Computed values

Within DFT-r2SCAN, Y5RuAg2 [Pbam] is found to have a g(EF) of 0.81 per eV per atom.